1. Ca5C2Se in Cm: DFT (r2SCAN) first-neighbor distance r(C–C) 1.27 Å, Ca–C nearest-neighbor distance 2.47 Å, Ca–Se nearest-neighbor distance 2.86 Å, first-neighbor distance r(Ca–Ca) 3.64 Å
2. Sr2RhIrSi2 in #115: r2SCAN+rVV10 Ir–Si nearest-neighbor distance 2.38 Å, Rh–Si nearest-neighbor distance 2.38 Å, Sr–Si nearest-neighbor distance 3.23 Å
3. La5Mg2Ru3 in #199: DFT (r2SCAN) Mg–Ru nearest-neighbor distance 2.77 Å, La–Ru nearest-neighbor distance 2.87 Å
4. Ti2PdZn2 in Cmmm: DFT (r2SCAN) first-neighbor distance r(Zn–Zn) 2.44 Å, Pd–Zn nearest-neighbor distance 2.59 Å, first-neighbor distance r(Ti–Ti) 2.70 Å
5. CaMg2Cu2Si2 in #166: DFT (r2SCAN) Cu–Si nearest-neighbor distance 2.41 Å, Mg–Cu nearest-neighbor distance 2.69 Å, Ca–Si nearest-neighbor distance 3.18 Å
6. ZrPd5Zn in #123: DFT (r2SCAN) Pd–Zn nearest-neighbor distance 2.53 Å, first-neighbor distance r(Pd–Pd) 2.80 Å, Zr–Pd nearest-neighbor distance 2.80 Å
7. Ce2N2Se in #164: DFT (r2SCAN) Ce–N nearest-neighbor distance 2.28 Å, Ce–Se nearest-neighbor distance 3.08 Å
8. C18H16N2S4 in P21/c: r2SCAN+rVV10 C–H nearest-neighbor distance 1.08 Å, C–N nearest-neighbor distance 1.30 Å, first-neighbor distance r(C–C) 1.39 Å, C–S nearest-neighbor distance 1.73 Å
9. La5Co2 in C2/c: DFT (r2SCAN) La–Co nearest-neighbor distance 2.34 Å
10. pyrochlore Gd2Zr2O7: DFT (r2SCAN) Zr–O nearest-neighbor distance 2.09 Å, Gd–O nearest-neighbor distance 2.29 Å
11. FrAgCl3 in Pm-3m: r2SCAN+rVV10 Ag–Cl nearest-neighbor distance 2.57 Å, Fr–Cl nearest-neighbor distance 3.63 Å
12. MgVF6 in #5: r2SCAN+U V–F nearest-neighbor distance 1.83 Å, Mg–F nearest-neighbor distance 1.98 Å
13. NiCo16FeS16 in #123: DFT (r2SCAN) Co–S nearest-neighbor distance 2.08 Å, Fe–S nearest-neighbor distance 2.30 Å, Ni–S nearest-neighbor distance 2.36 Å
14. Mg2TaWO6 in R3: r2SCAN+U Ta–O nearest-neighbor distance 1.96 Å, Mg–O nearest-neighbor distance 2.00 Å, W–O nearest-neighbor distance 2.12 Å
15. ZrPdGa2 in P4/mmm: DFT (r2SCAN) Pd–Ga nearest-neighbor distance 2.87 Å, Zr–Ga nearest-neighbor distance 2.87 Å
16. Ba2GaSi3 in Fmmm: DFT (r2SCAN) first-neighbor distance r(Si–Si) 2.37 Å, Ga–Si nearest-neighbor distance 2.43 Å, Ba–Si nearest-neighbor distance 3.48 Å, Ba–Ga nearest-neighbor distance 3.52 Å